Computed values

PdTa2 in P4/nmm, +2.25% shear deformation between [001] and [100] / PET-OMAD-S (machine-learned potential) / lowest optical phonon at the zone centre (negative if imaginary): 77.11 cm⁻¹
Ga3AlP2As2 in R3m / r2SCAN meta-GGA / lowest optical phonon at the zone centre (negative if imaginary): 58.35 cm⁻¹ / mean lattice thermal conductivity at 300 K: 36.82 W/(m K) / lattice thermal conductivity across the c axis at 300 K: 42.40 W/(m K) / mean lattice thermal conductivity at 300 K with a single isotope of each element: 37.84 W/(m K)
Na2KSbO4 in I-42m / PET-OMAD-S (machine-learned potential) / lowest optical phonon at the zone centre (negative if imaginary): 104.9 cm⁻¹ / mean lattice thermal conductivity at 300 K: 1.785 W/(m K) / lattice thermal conductivity across the c axis at 300 K: 2.064 W/(m K) / lattice thermal conductivity along the c axis at 300 K: 1.225 W/(m K) / mean lattice thermal conductivity at 300 K with a single isotope of each element: 1.786 W/(m K)
monoclinic SiAs / r2SCAN+D3(BJ) / lowest optical phonon at the zone centre (negative if imaginary): 68.74 cm⁻¹
InSc2Zn in Pmmm / HSE12s / lowest optical phonon at the zone centre (negative if imaginary): 115.9 cm⁻¹
ordered Hf0.5Ti1.5N in Imma / HSE06 hybrid DFT / lowest optical phonon at the zone centre (negative if imaginary): 53.37 cm⁻¹
B4PAsSb2 in R3m / DFT (PBEsol) / lowest optical phonon at the zone centre (negative if imaginary): 78.77 cm⁻¹
ZnAgPd2 in Fm-3m, external pressure of 12 GPa / HISS / lowest optical phonon at the zone centre (negative if imaginary): 171.1 cm⁻¹